Sr₂PdBr (P2₁/m) by r2SCAN+rVV10 -> volume-normalized absorption cross section of a small nanosphere in water (400–700 nm) 27 μm²/μm³, volume-normalized absorption cross section of a small nanosphere in water (700–1350 nm) 13 μm²/μm³
NiRhO₂ (R3̄m) by r2SCAN+U -> volume-normalized absorption cross section of a small nanosphere in water (400–700 nm) 40 μm²/μm³, volume-normalized absorption cross section of a small nanosphere in water (700–1350 nm) 4.6 μm²/μm³
Ag₂Cr₂SnS₆ (C2/m), for T = 300 K by r2SCAN meta-GGA -> frequency below which phonons contribute 50% of κ_L 57 cm-1, frequency below which phonons contribute 90% of κ_L 145 cm-1
CaMg₃Cu₂ (P6/mmm) by r2SCAN meta-GGA -> real part of the dielectric function at 633 nm -15, Im(ε) at 633 nm 8.0
Yb₂PtGe₆ (Amm2) by r2SCAN meta-GGA -> DOS at the Fermi level 0.62 per eV per atom
CaLaY2Sb4 (P2/m) by r2SCAN+rVV10 -> reflectance at 450 nm 29 %, reflectance at 550 nm 32 %, reflectance at 633 nm 31 %, reflectance at 650 nm 31 %
Ir₂VGa (I4/mmm), 193Ir Mössbauer spectroscopy by r2SCAN meta-GGA -> isomeric shift of iridium referred to Ir metal 0.09 mm/s
Na₂PbO₃ (sodium metaplumbate) (C2/c), temperature: 300, mass of: Na, mass: 6.9 by Boltzmann equation in r2SCAN, with Na's mass set to 6.9 -> relative coherence contribution to the lattice thermal conductivity at 300 K (BTE, r2SCAN, one element's mass changed) 10.36 %, four-phonon scattering fraction for heat-carrying modes at 300 K from the Boltzmann transport equation with r2SCAN and an altered atomic mass for one element 15.1 %, κ-weighted median phonon MFP at 300 K with mass substitution on one element (Boltzmann transport, r2SCAN meta-GGA) 33.0 nm, lattice thermal conductivity along the a axis at 300 K from the Boltzmann transport equation in r2SCAN with the atomic mass of one element changed 3.07 W/(m·K), b-axis lattice thermal conductivity at 300 K (BTE, r2SCAN) with the atomic mass of one element changed 4.20 W/(m·K), r²SCAN Boltzmann transport lattice thermal conductivity κ_lat along c at 300 K with an artificial mass for one element 4.40 W/(m·K)
Cs8Cr3TeO16 (Pm) by r2SCAN+U -> total magnetic moment per atom 0.0 Bohr magnetons per atom
Ba(OH)I (Pnma), (100) surface, ending in I over O by r2SCAN+rVV10 -> occupied surface-state level above the bulk VBM 0.81 eV, direction-averaged surface stress (tensile positive) 0.1 N/m
Ca (calcium metal) (I4/mmm) by DFT (PBEsol) -> mean density of states in a window of roughly ±0.2 eV centred on E_F 1.482 states/eV per atom, mean carrier speed at the Fermi energy 2.980 10⁵ m/s, elastic constant C11 15.99 GPa, elastic constant C12 20.03 GPa, elastic constant C13 15.50 GPa, elastic constant C33 22.42 GPa
WP4O12 (C2/m) by r2SCAN+U -> minimum P–O interatomic distance 1.44 Å, minimum W–O interatomic distance 1.98 Å
Zr3Ni3PdAs4 (Pm) by r2SCAN meta-GGA -> 44 component of the elastic stiffness tensor in Voigt notation 72.0 GPa, 55 component of the elastic stiffness tensor in Voigt notation 47.0 GPa, 66 component of the elastic stiffness tensor in Voigt notation 71.4 GPa, 15 component of the elastic stiffness tensor in Voigt notation -2.5 GPa, 25 component of the elastic stiffness tensor in Voigt notation -3.5 GPa, 35 component of the elastic stiffness tensor in Voigt notation -7.0 GPa
CsTlPb₂Cl₆ (R3) by r2SCAN meta-GGA -> cell volume per atom 35 Å^3/atom
β-GaAlO₃, nitrogen atom occupying an oxygen lattice site (NO), site multiplicity 4, Wyckoff letter i, coordinates 0.5, 0, 0.24 by r2SCAN with HSE06 band edges -> (0/1+) defect level above the top of the valence band 1.27 eV, donor ionization energy (0/1+) 3.87 eV, acceptor ionization energy (1-/0) 3.14 eV, (1-/0) defect level below the bottom of the conduction band 1.99 eV
Ag₃InSn₃Bi (Pmm2), pressure: 4.5 GPa by MACE-MPA-0 (machine-learned potential) -> cell volume per atom 23 Å^3/atom
W₂Mo₂NbCrC₆ (Cm), -2.4% (001) biaxial strain by PET-OMAD-S (machine-learned potential) -> cell volume per atom 10 Å^3/atom
AuAlSe₂ (Ibam), selenium antisite on the aluminum site (SeAl), under the most favorable growth conditions for the defect by r2SCAN+rVV10 with HSE06 band edges (remark: further charges may be stable) -> formation energy E_f of the defect with charge +1 for a Fermi level at the top of the valence band 2.35 eV, formation energy E_f of the defect with charge 0 for a Fermi level at the top of the valence band 2.02 eV, formation energy E_f of the defect with charge -1 for a Fermi level at the top of the valence band 2.42 eV, formation energy E_f of the defect with charge -2 for a Fermi level at the top of the valence band 3.93 eV, formation energy E_f of the defect with charge -3 for a Fermi level at the top of the valence band 5.21 eV
SrCuIn₃ (I4mm) by r2SCAN meta-GGA -> 11 component of the elastic stiffness tensor in Voigt notation 91.0 GPa, 12 component of the elastic stiffness tensor in Voigt notation 19.3 GPa, 13 component of the elastic stiffness tensor in Voigt notation 44.8 GPa, 33 component of the elastic stiffness tensor in Voigt notation 80.1 GPa, 44 component of the elastic stiffness tensor in Voigt notation 29.7 GPa, 66 component of the elastic stiffness tensor in Voigt notation 27.8 GPa
Hg₂BrF₂ (P1̄) by r2SCAN+rVV10 -> CBM effective mass 0.91 m0
BaSr₂ZnO₄ (Cmcm) by r2SCAN meta-GGA -> calculated minimum direct energy gap 3.38 eV
KCeSiSe₄ (P2₁) by r2SCAN+rVV10 -> average atomic basin volume of potassium from Bader analysis 22.1 Å3, average atomic basin volume of cerium from Bader analysis 21.2 Å3, average atomic basin volume of silicon from Bader analysis 7.8 Å3, average atomic basin volume of selenium from Bader analysis 37.1 Å3
Sb/Ga₂AsP(001) stack by r2SCAN with HSE06 band edges (remark: this method failed a lab check: a barrier's change between two contacts on one III–V crystal; this method failed a lab check: a barrier's change between two nitrides or other such compounds on Si or Ge) -> n-SBH 1.21 eV, p-SBH 0.59 eV
Ti₃TaIn₂ (P4/mmm) by r2SCAN meta-GGA -> indium 5p occupation number per atom 2.5, band center ε_5p − E_F of occupied In states -2.86 eV
amorphous Ta2O5, N on O's site, mean over sites by HSE06 hybrid DFT (remark: this method missed its lab check; a learned potential made the glass) -> vertical trap level above the valence band edge for q = 0 → +1 0.29 eV, vertical CTL (0 → +1) depth from the CBM 4.62 eV, vertical trap level above the valence band edge for q = 0 → -1 3.35 eV, vertical CTL (0 → -1) depth from the CBM 1.54 eV, vertical trap level above the valence band edge for q = -1 → 0 0.67 eV, vertical CTL (-1 → 0) depth from the CBM 4.21 eV
ZnTa₂O₆ (zinc tantalate) (C2/m) by r2SCAN meta-GGA -> first-order pressure coefficient of the electronic gap -6.3 meV/GPa, calculated dE_g/d ln V 0.81 eV, bulk modulus (K) 128 GPa
BaPdBi (P6̄m2) by r2SCAN+rVV10 -> partial DOS of Ba 5d states at E_F per eV and Ba atom 0.42, partial DOS of Pd 4d states at E_F per eV and Pd atom 0.49, partial DOS of Bi 6s states at E_F per eV and Bi atom 0.018, partial DOS of Bi 6p states at E_F per eV and Bi atom 1.03
Y₂AlInCl₈ (P1̄) by DSH -> calculated lowest direct bandgap 4.242 eV
a-In₀.₅₁Ga₀.₃₉Zn₀.₁O₁.₄₅ by r2SCAN+rVV10 (remark: a learned potential made the glass) -> volumetric mass density 6.161 g cm⁻³, modulus of elasticity 106.169 GPa, average cation coordination number 4.975, average nearest-neighbor bond length 2.045 Å, formation energy -1.848 eV atom⁻¹
TlZnAsSe₃ (P2₁/m) by r2SCAN+rVV10 -> main component V_zz of the EFG tensor at Tl 5.40 ×10²¹ V/m², quadrupole asymmetry parameter for thallium 0.68, main component V_zz of the EFG tensor at Zn 0.90 ×10²¹ V/m², quadrupole asymmetry parameter for zinc 0.17, size of the Zn NMR quadrupolar coupling C_Q 2.64 MHz, highest-frequency Zn NQR line 0.788 MHz
Li3CeSc2Te6 (C2/m) by r2SCAN+rVV10 -> energy above the convex hull 28 meV atom⁻¹, crystal binding energy relative to isolated atoms 4.13 eV atom⁻¹, ρ_calc 5.13 g cm⁻³, formation energy per atom including spin-orbit coupling -1.404 eV atom⁻¹
Hf₆PdGa₂ (P6̄2m) by r2SCAN meta-GGA -> size of the Ga NMR quadrupolar coupling C_Q 40.7 MHz, highest-frequency Ga NQR line 20.3 MHz